With r2SCAN+U+rVV10, we obtain for CuI4Mn [I-4, No. 82] a states at Fermi level with spin-orbit coupling of 0.66 per eV per atom.
Calculations on BiTeY2 [R-3m, No. 166] with r2SCAN+rVV10 (remark: metallic, and in good metals electrons carry most of the heat) yield a bulk over shear modulus of 1.75, a longitudinal sound speed of 3.97 km/s, a transverse sound speed of 2.26 km/s, a mean sound speed of 2.51 km/s, a Debye temperature of 241 K and a minimum lattice thermal conductivity of 0.49 W/(m K).
With the study of doping limits (r2SCAN, against HSE06's band edges), we obtain for Ag2BaGeS4 [I-42m, No. 121] a n-type doping limit below the conduction-band bottom of 0.90 eV.
Calculations on Ag3Cl2F6In [C2/m, No. 12] with hybrid DFT (HSE06) yield a sizes of the largest moments within atomic spheres (Ag) of 0.44 μB and a sizes of the largest moments within atomic spheres (Cl) of 0.24 μB.